Simulation summary

| formula | space group | theory | result |
|---|---|---|---|
| ordered MoS1.25Se0.25Te0.5 | Cm | rev-vdW-DF2 | conventional cell volume (24 atoms) 485.6 Å³; volume per atom 20.23 Å³ |
| rhombohedral GaF3 | - | revTPSS | conventional cell volume (hexagonal axes) 293.5 Å³; number of formula units Z 6; volume per atom 12.23 Å³ |
| SnPtO4 | Cmmm | MACE-MPA-0 (machine-learned potential) | unit-cell volume (Z = 2) 144.5 Å³ |
| Ni2NbTiSi4 | P4mm | DFT (PBEsol) | unit cell volume (Z = 1) 106.2 Å³ |